Q: What does DFT-HSE06 give for Tl₂Mg(CO₃)₂ in R3̄?
A: The calculated E_gap is 3.59 eV.

Q: What does DFT-r2SCAN give for DyPtP in P6̄m2 (remark: 4f levels left out)?
A: The calculated band-gap energy (incl. SOC) is 0.00 eV.

Task: estimate the PET-OMat-S (machine-learned potential) result for V₃Cr₃Ge₂ in R32 (biaxially strained by +1.6% in the (0001) plane).
Answer: cell volume per atom 12.9 A^3/atom

Q: What does DFT-r2SCAN give for Y5Mg4Pt2 in Pbam?
A: The nearest-neighbour Y–Pt distance is 2.83 angstrom, the nearest-neighbour Mg–Pt distance is 2.90 angstrom and the nearest-neighbour Y–Mg distance is 3.24 angstrom.